Computed values

hexagonal SnMoTe4 (space group P-6m2) by DFT (LDA) -> volume of the unit cell (6 atoms) 161.5 Å³
GaAlNAs (space group R3m) by PET-OMAD-S (machine-learned potential) -> volume of the unit cell (hexagonal axes, Z = 3) 197.8 Å³
YScBN3 (space group Imm2) by DFT (PBEsol) -> volume of the unit cell (12 atoms) 139.2 Å³
tetragonal RbKN6 (space group I422) by PET-OMat-S (machine-learned potential) -> volume of the unit cell 298.1 Å³, number of atoms in the cell 16
NbBO4 (space group I41/a) by DFT (r2SCAN) -> volume of the unit cell (24 atoms) 196.1 Å³
TaSi2C3 (space group P63mc) by HSE12+SOC -> volume of the unit cell (Z = 2) 138.2 Å³
zinc gallate spinel by PBEsol+D3(BJ) -> volume of the unit cell (56 atoms) 582.7 Å³, volume per atom 10.41 Å³
cubic Pt7Pd (space group Fm-3m) by OFR2 -> volume of the unit cell 481.1 Å³, number of atoms in the cell 32, volume per atom 15.03 Å³
hexagonal WMoAs2I2 (space group P-6m2) by DFT (LDA) -> volume of the unit cell (6 atoms) 123.7 Å³
tetragonal Zr2TiNi (space group P4mm) by DFT (PBEsol) -> volume of the unit cell (4 atoms) 69.91 Å³, volume per atom 17.48 Å³
hexagonal BaSrGa2Se5 (space group P6_3/m) by DFT (r2SCAN) -> volume of the unit cell 541.6 Å³, number of atoms in the cell 18
tetragonal Y3Ge2F (space group P-4m2) by PET-MAD-S 1.6 (machine-learned potential) -> volume of the unit cell 143.0 Å³, number of atoms in the cell 6, volume per atom 23.84 Å³